First-principles data

Ga2S2Te (I4_1md, #109) | HSE | cell volume V 524.1 Å³ | number of atoms in the cell 20
NiCuF5 (P-1, #2) | r2SCAN+U | volume of the unit cell (Z = 1) 82.11 Å³